Computed values

crystal, symmetry, system, functional, remark, result
(010)-oriented orthorhombic In4Rh2Sc5 surface, "Pbam, No. 55", "outermost layer In, subsurface Sc", r2SCAN meta-GGA, -, work function 3.87 eV
monoclinic CsGaHO10P3, "P2/c, No. 13", -, r2SCAN meta-GGA, -, formation energy -2.27 eV/atom
orthorhombic AlGa2Pd, "Cmcm, No. 63", -, r2SCAN meta-GGA, -, "electrons per atom (filled shells, Al 3p) 1.7; band centre from the Fermi level (filled shells, Al 3p) -4.38 eV"
CdHg3S2TeSe, Imm2, Imm2 order with 100% unlike pairs, HSE06 hybrid DFT, -, computed band gap 0.31 eV
tetragonal IrPdZr6, "I4/mmm, No. 139", cell parameters taken from Ti6IrPd, r2SCAN meta-GGA, -, mean distance to the nearest neighbour 2.720 Å; mean distance from the Zr site to its 14 nearest neighbours 2.947 Å
monoclinic N4Sm2TbY, "P2/m, No. 10", -, r2SCAN meta-GGA, -, distance to the next valence band 0.00 eV
orthorhombic S3SbY, "Pnma, No. 62", -, "MPB, on r2SCAN with the gap of HSE06", -, least pitch of two waveguides at 1310 nm 987 nm
amorphous Al2O3-B2O3 (molar ratio 60:40), -, -, r2SCAN+rVV10, a learned potential made the glass, harmonic heat capacity (500 K) 1.09 J/(g K); harmonic heat capacity (600 K) 1.16 J/(g K)